Simulation summary

Crystal & Symmetry & Theory & Remark & Result \\
\hline
ThSbF & P4/nmm & DFT-r2SCAN & - & unit cell volume 135.9 Å³; number of formula units Z 2 \\
Ca$_{3}$CdO$_{4}$ & Pmmn & r2SCAN+rVV10 & - & unit-cell volume 254.4 Å³; number of atoms in the cell 16; volume per atom 15.90 Å³ \\
SrMg2PtIn & I4mm & DFT-PBEsol & - & conventional cell volume (10 atoms) 242.1 Å³ \\
cubic scandium dodecaboride & - & DFT-r2SCAN & - & unit cell volume (Z = 4) 405.7 Å³ \\
Lu2InSn3O6 & C2/m & DFT-PBEsol & - & unit cell volume (24 atoms) 389.5 Å³; volume per atom 16.23 Å³ \\
Na$_{3}$SbS$_{2}$Se$_{2}$ & Fmm2 & r2SCAN+rVV10 & - & unit cell volume (32 atoms) 778.4 Å³; volume per atom 24.32 Å³ \\
YTeF & C2/m & DFT-HSE06 & - & unit cell volume 293.1 Å³; number of atoms in the cell 12 \\
PtCu$_{3}$ & C2/m & DFT-r2SCAN & - & unit cell volume (8 atoms) 100.6 Å³ \\
GeSi$_{2}$O$_{6}$ & C2 & DFT-PBEsol & - & cell volume V 235.5 Å³; number of formula units Z 2 \\
InGa4N5 & R3m & PET-OMat-S (machine-learned potential) & - & unit cell volume (hexagonal axes) 377.8 Å³; number of formula units Z 3; volume per atom 12.59 Å³ \\
YCo2Si & R-3m & DFT-PBE & - & cell volume (hexagonal axes, Z = 3) 193.8 Å³ \\
Mn$_{2}$Pt$_{3}$ & I4/mmm & DFT (LDA) & not the ground state; doubtful: it relaxed to a cell whose proportions differ from the given one's by over 8% & cell volume V (Z = 2) 132.1 Å³ \\
TbTh$_{31}$ & Pm$\bar{3}$m & DFT-r2SCAN & - & cell volume V 1029 Å³; number of atoms in the cell 32 \\
CaLaCu & I4mm & r2SCAN+rVV10 & - & conventional cell volume (Z = 2) 172.4 Å³ \\
Ti$_{3}$Nb$_{3}$W$_{2}$O$_{16}$ & P$\bar{1}$ & optB86b-vdW & - & unit cell volume (Z = 1) 270.0 Å³; volume per atom 11.25 Å³ \\
TiAg$_{3}$Se$_{4}$ & P$\bar{4}$3m & DFT-PBEsol & - & unit-cell volume (8 atoms) 227.1 Å³; volume per atom 28.38 Å³ \\
InGeTe$_{2}$ & Imma & DFT-PBEsol & - & conventional cell volume (Z = 8) 876.4 Å³ \\
C$_{6}$Br$_{6}$ & P2$_{1}$/c & r2SCAN+D3(BJ)-ATM & - & volume of the unit cell 526.9 Å³; number of formula units Z 2; volume per atom 21.95 Å³ \\
L12 Fe3Pd & Pm-3m & MEAM (force field) & - & volume of the unit cell (Z = 1) 50.99 Å³ \\
Cu2MgSiS4 & Pmn21 & DFT-r2SCAN & - & cell volume 298.1 Å³; number of formula units Z 2; volume per atom 18.63 Å³ \\
K$_{2}$Ba$_{2}$V$_{3}$F$_{12}$ & P3 & r2SCAN+rVV10 & - & cell volume 272.6 Å³; number of formula units Z 1; volume per atom 14.35 Å³ \\
SrAg$_{2}$Sn$_{3}$ & P6/mmm & DFT-PBEsol & - & unit-cell volume 153.7 Å³; number of formula units Z 1 \\
LaGa2 & P6/mmm & r2SCAN+rVV10 & - & volume of the conventional unit cell (3 atoms) 70.86 Å³ \\
caesium hexafluorogermanate & Fm$\bar{3}$m & DFT-r2SCAN & - & cell volume (Z = 4) 725.1 Å³ \\
Ba2Al6BiSb & Amm2 & DFT-PBEsol & - & unit-cell volume (Z = 2) 511.7 Å³ \\
NiSi$_{2}$Sb & P2$_{1}$/m & r2SCAN+rVV10 & - & volume of the conventional unit cell (Z = 20) 1407 Å³ \\
carbon diselenide & Cmce & HSE06+D3 & - & unit cell volume 395.4 Å³; number of atoms in the cell 12; volume per atom 32.95 Å³ \\
NiPt$_{5}$In$_{2}$ & I4/mmm & DFT-r2SCAN & - & cell volume V (16 atoms) 251.8 Å³ \\
gamma-elemental nitrogen & - & r2SCAN+D3(BJ) & doubtful & volume of the conventional unit cell 76.25 Å³; number of atoms in the cell 4; volume per atom 19.06 Å³ \\
LaY$_{2}$Au$_{6}$ & Immm & DFT-r2SCAN & - & unit-cell volume (18 atoms) 414.7 Å³; volume per atom 23.04 Å³ \\
pyrochlore praseodymium zirconate & - & DFT-r2SCAN & - & cell volume 1247 Å³; number of formula units Z 8; volume per atom 14.17 Å³ \\
La$_{2}$RhIn$_{4}$Ge$_{2}$ & I4/mmm & DFT-PBEsol & - & unit cell volume 425.1 Å³; number of atoms in the cell 18 \\